Calculated properties

Co5Na3O10 (Cm, no. 8) / r2SCAN+U shifted to the HSE06 gap / RI (λ = 589 nm, ⊥ ab plane): 2.18 / n (λ = 589 nm, E at 9° to b): 2.72 / refractive index n at 9° from [100] (λ = 589 nm): 2.74
Rb2Mg(H2P2O7)2·2H2O (P-1, no. 2) / r2SCAN shifted to the HSE06 gap / refractive index n at 45° from [100] (λ = 589 nm): 1.50 / n (λ = 589 nm, E at 48° to b): 1.51 / n(589 nm) at 23° from c: 1.54
C12H8N4S (C2/c, no. 15) / r2SCAN+rVV10 shifted to the HSE06 gap / RI (λ = 589 nm, ⊥ ab plane): 1.61 / index of refraction along b at a wavelength of 589 nm: 2.07 / refractive index n along [100] at λ = 589 nm: 2.42
Ag2OF3 (P-1) / r2SCAN+rVV10 shifted to the HSE06 gap / n (λ = 589 nm, E at 35° to b): 1.75 / n(589 nm) at 18° from c: 2.56 / refractive index n at 4° from [100] (λ = 589 nm): 5.95
F6GaLiZn (P4_2nm, no. 102) / r2SCAN shifted to the HSE06 gap / n_o(589 nm): 1.46 / n_c(589 nm): 1.48
RbSr2LaBr8 (P2/m) / r2SCAN+rVV10 shifted to the HSE06 gap / n(589 nm) at 23° from c: 1.71 / refractive index n at 23° from [100] (λ = 589 nm): 1.73 / index of refraction along b at a wavelength of 589 nm: 1.74
RbGe2N3 (Cmc21) / r2SCAN shifted to the HSE06 gap / refractive index n along [100] at λ = 589 nm: 2.31 / index of refraction along b at a wavelength of 589 nm: 2.20 / n_c(589 nm): 2.21
C20H36N6NiS2 (P-1, no. 2) / r2SCAN+rVV10 shifted to the HSE06 gap / n (λ = 589 nm, E at 51° to b): 1.64 / n (λ = 589 nm, E at 44° to b): 1.72 / n(589 nm) at 31° from c: 1.93
C6H8Mn3O10P2 (P21/c) / r2SCAN+rVV10 shifted to the HSE06 gap / n_c(589 nm): 1.55 / refractive index at 589 nm normal to the bc plane: 1.60 / index of refraction along b at a wavelength of 589 nm: 1.64
F2SSn2 (C2/m, no. 12) / r2SCAN+rVV10 shifted to the HSE06 gap / refractive index n at 45° from [100] (λ = 589 nm): 2.40 / index of refraction along b at a wavelength of 589 nm: 2.71 / n(589 nm) at 44° from c: 3.13
K3Pb2TaS6 (C2/m) / r2SCAN+rVV10 shifted to the HSE06 gap / RI (λ = 589 nm, ⊥ ab plane): 2.57 / index of refraction along b at a wavelength of 589 nm: 4.22 / refractive index n along [100] at λ = 589 nm: 4.43
CsNaNiH6 (P312) / r2SCAN shifted to the HSE06 gap / n_o(589 nm): 1.74 / n_c(589 nm): 1.78